Simulation summary

r2SCAN+U+rVV10 gives Ni2Fe6O9(TeO3)2 [R32] a volume of the unit cell (hexagonal axes, Z = 3) of 881.2 Å³.
r2SCAN+rVV10 predicts that K2LiBiCl6 [P21/c] has a volume of the unit cell (Z = 2) of 528.4 Å³.
r2SCAN+rVV10 predicts that orthorhombic C₇H₇BrOS [P2₁2₁2₁, #19] has a volume of the unit cell of 797.6 Å³ and a number of atoms in the cell of 68.
HSE06+D3 gives monoclinic ZrICl [P2₁/m, #11] a volume of the unit cell of 152.4 Å³, a number of atoms in the cell of 6 and a volume per atom of 25.40 Å³.
MACE-MPA-0+D3(BJ) (machine-learned potential) gives monoclinic Ba₂BiTaO₆ a volume of the unit cell of 320.6 Å³, a number of formula units Z of 2 and a volume per atom of 16.03 Å³.
r2SCAN meta-GGA gives trigonal Li₂Co₁₂Ni₇ [P-3m1, #164] a volume of the unit cell (Z = 1) of 225.5 Å³.
PET-MAD-S 1.6 (machine-learned potential) gives Mg3Au [P63/mmc] a volume of the unit cell of 151.8 Å³, a number of atoms in the cell of 8 and a volume per atom of 18.97 Å³.
r2SCAN meta-GGA gives cubic Ca₃B₂N₄ [Pm-3m, #221] a volume of the unit cell of 380.4 Å³ and a number of formula units Z of 3.
r2SCAN meta-GGA predicts that tetragonal TbZnPO [P4/nmm, #129] has a volume of the unit cell of 131.3 Å³ and a number of atoms in the cell of 8.
HSE06 hybrid DFT predicts that tetragonal Hf₂AgIn [P4/mmm, #123] has a volume of the unit cell (Z = 1) of 82.14 Å³.
PET-OMAD-S (machine-learned potential) gives Na2SnBrI3 [I4mm] a volume of the unit cell (Z = 2) of 585.4 Å³.
rVV10+SOC gives C15 HfW₂ [Fd-3m, #227] a volume of the unit cell (24 atoms) of 449.0 Å³.